According to r²SCAN, tetragonal SrPt<sub>2</sub>InGe (space group P4/nmm, No. 129) has a colour parameter L* of 80, a CIE a* of 2, a CIELAB b* of 7 and a chroma C* of 8.
According to r²SCAN, orthorhombic Th<sub>2</sub>Al<sub>2</sub>C<sub>3</sub> (space group Pnnm, No. 58) has a colour parameter L* of 74, a CIE a* of 0.00, a CIELAB b* of -1 and a chroma C* of 1.